Computed values

With r²SCAN, we obtain for CuLi4SbO5 (C2/m) a density of 4.33 g/cm³, an energy above competing phases of 44 meV/atom and a cohesive energy of 4.23 eV/atom.
Calculations on SrMgO4 (I422) with MACE-MPA-0 (machine-learned potential) yield a volume of 12.0 Å³ per atom.
With r2SCAN+rVV10, we obtain for UO2(OH) (Pna21) a density of 7.18 g/cm³, an energy above competing phases of 47 meV/atom and a cohesive energy of 6.11 eV/atom.
With DFT-LDA, we obtain for alpha-GaCuO2 (uniaxial strain ∥ [0001]: +1.2%) an energy relative to the unstrained cell of 2.163 meV/atom and a uniaxial stress, positive in tension of 5.356 GPa.
Calculations on NbTaO5 (Cc) with r2SCAN+D4 yield a formation energy of -3.03 eV per atom.
With GGA-PBEsol, we obtain for Ba2ZrSnO6 (P4/mmm) (-1.2% biaxial strain in the (001) plane) a static dielectric constant of 32.9.
With revTPSS, we obtain for SrSi (Cmcm) (remark: doubtful) a mean Fermi velocity of 3.631 10⁵ m/s.
With r2SCAN+D4, we obtain for Bi2Te2Se (P-3m1) a density of 7.52 g/cm³ and a states at Fermi level of 0.033 per eV per atom. When Bi2Te2Se (kawazulite, R-3m) is measured, the density is 7.5 g/cm³.
With r2SCAN+rVV10, we obtain for HfSnS3 (Pnma) a mean voltage with Li down to 0.05 V of 0.92 V, a capacity for Li down to 0.05 V of 664 mAh/g and a change of volume with Li down to 0.05 V of 109 %.
Calculations on VHfO4 (R-3m) with AM05 yield a theoretical band gap of 0.00 eV.
Calculations on CuNaSe (P4/nmm) with GGA-PBE yield a density of 4.74 g/cm³, an energy above competing phases of 43 meV/atom, a cohesive energy of 3.00 eV/atom and a states at Fermi level of 0.00 per eV per atom.
Calculations on rock-salt SnAs (under an applied pressure of 1.5 GPa) with r²SCAN yield a phonon-limited resistivity at 300 K of 8.2 μΩ cm. Experimentally, SnAs (Fm-3m) at ambient pressure has a resistivity of 50 μΩ cm (298 K).
With r²SCAN, we obtain for Eu2(CO3)F2 (Fmm2) (remark: the magnetic order is undecided) a magnetic moment of 1.75 μB per atom.
Calculations on Al2ZnO4 spinel with GGA-PBEsol yield a lowest optical phonon at the zone centre (negative if imaginary) of 187.9 cm⁻¹, a mean lattice thermal conductivity at 300 K of 28.36 W/(m K) and a mean lattice thermal conductivity at 300 K with a single isotope of each element of 29.13 W/(m K). Experimentally, Al2ZnO4 (Fd-3m) has a thermal conductivity of 27.3 W/(m K) (ceramic, 97.0% dense, xenon flash).
Calculations on wurtzite ZnS (P63mc) (+2.25% biaxial strain in the (0001) plane, other dimensions held) with PET-OMat-S (machine-learned potential) yield an energy relative to the unstrained cell of 10.31 meV/atom and a mean in-plane stress, positive in tension of 3.333 GPa.
Calculations on Rh3ScC (Pm-3m) with r²SCAN yield a magnetic moment of 0.00 μB per atom.
Calculations on PbI2 (Pmmn) with r²SCAN yield an electronic permittivity by r2SCAN of 5.88. When PbI2 (2H, P-3m1) is measured, the electronic permittivity is 6.1 (in the basal plane).
Calculations on MoWGeSi (P3m1) with PET-MAD-S 1.6 (machine-learned potential) yield a formation energy of -0.06 eV per atom.
Calculations on AlBaGeH (P3m1) ((0001) plane strained biaxially by +2%, remaining dimensions unchanged) with LDA (VWN) (remark: doubtful) yield a hole mass (harmonic mean over directions) of 0.534 m_e.
Calculations on 2H graphite (C) with rev-vdW-DF2 yield a bulk modulus of 160 GPa. Experimentally, it has a bulk modulus of 35.8 GPa (graphite, single crystal, 298 K, Reuss value from single-crystal elastic constants).
With r2SCAN+rVV10, we obtain for SnNaN (P6_3mc) a density of 5.01 g/cm³, an energy above competing phases of -24 meV/atom and a cohesive energy of 3.36 eV/atom.
With GGA-PBEsol, we obtain for B3P2Sb (I-4m2) a lowest optical phonon at the zone centre (negative if imaginary) of 162.5 cm⁻¹, a mean lattice thermal conductivity at 300 K of 162.7 W/(m K), a lattice thermal conductivity across the c axis at 300 K of 204.6 W/(m K) and a mean lattice thermal conductivity at 300 K with a single isotope of each element of 190.1 W/(m K).
With r²SCAN, we obtain for TaCoO4 (P2/c) a magnetic moment of 0.00 μB per atom.
Calculations on MoBiYO6 (Pca2_1) with r²SCAN yield a magnetic moment of 0.00 μB per atom.
Calculations on CaF2 (Fm-3m) (under biaxial strain of -1% in the (001) plane) with GGA-PBEsol yield a lowest optical phonon at the zone centre (negative if imaginary) of 262.5 cm⁻¹, a mean lattice thermal conductivity at 300 K of 10.62 W/(m K), a lattice thermal conductivity across the c axis at 300 K of 10.66 W/(m K), a lattice thermal conductivity along the c axis at 300 K of 10.55 W/(m K) and a mean lattice thermal conductivity at 300 K with a single isotope of each element of 10.68 W/(m K). Measurements on unstrained CaF2 (Fm-3m) find a thermal conductivity of 9.7 W/(m K). Measurements on unstrained CaF2 (fluorite, Fm-3m) find a thermal conductivity of 9.71 W/(m K).
With r²SCAN, we obtain for Ni3Mn2La (Pmma) a density of 7.48 g/cm³, an energy above competing phases of 61 meV/atom, a cohesive energy of 4.28 eV/atom and a states at Fermi level of 0.60 per eV per atom.
Calculations on NeArAs4O6 (P6/mmm) with vdW-DF3-opt2 yield a formation energy of -0.97 eV per atom.
With r²SCAN, we obtain for SrLiPo3 (Cmcm) a magnetic moment of 0.00 μB per atom.
Calculations on Pt9Ca2B6 (R-3m) with r²SCAN yield a density of 12.37 g/cm³, a cohesive energy of 5.91 eV/atom and a states at Fermi level of 0.22 per eV per atom.
Calculations on Cr2BaF6 (I4_122) with r2SCAN+U yield a theoretical least direct gap of 3.07 eV.
With r²SCAN, we obtain for HfSiC2 (P-4m2) (under biaxial strain of -0.75% in the (001) plane) a lattice constant a of 3.275 Å, a lattice constant c of 4.824 Å, a density of 7.402 g/cm³, a mean distance to the nearest neighbour of 1.989 Å, a shortest distance from Si to its first shell of neighbours of 1.941 Å and a longest distance from Si to its first shell of neighbours of 1.941 Å.
With r2SCAN+rVV10, we obtain for Cu4NaSi2 (R-3m) a formation energy of 0.03 eV per atom.